Simulation summary

1. C3H10CuO8 [P-1]: HSE06 calculated band gap 4.23 eV
2. WTa2S2Se4 [Cm]: HSE06+D3(BJ) calculated band gap 0.23 eV
3. SrHo2S4 [Pnma]: r2SCAN (remark: 4f levels left out) calculated band gap 2.19 eV
4. C14H16N4O3 [P-1]: HSE06 calculated band gap 3.34 eV